Computed values

Crystal	Symmetry	Case	Theory	Lowest zone-center optical phonon frequency (negative if imaginary) [cm^-1]
Nb6TiPt	Pm-3	-	PET-OMat-S (machine-learned potential)	95.62
Cr₅Ti	C2/m, no. 12	-	MACE-MPA-0 (machine-learned potential)	165.8
SiTaZr	I4/mmm, no. 139	under +4.5% shear between [001] and [100]	DFT (PBEsol)	132.2
Al₂PdRu	Fm3̄m, no. 225	constrained to the Hf₂RuPd lattice	optB88-vdW	71.93
As₂BaPd	Cmcm, no. 63	constrained to the BaPdSb₂ lattice	PET-MAD-S 1.6 (machine-learned potential)	-77.12
Al₂CMo₄N	P3̄1m, no. 162	-	PET-OMat-S (machine-learned potential)	64.14
ScHfP2	P4/mmm	-	BEEF-vdW	117.6
FeCo2AlC	P4/mmm	-2% biaxial strain in the (100) plane	DFT (r2SCAN)	129.3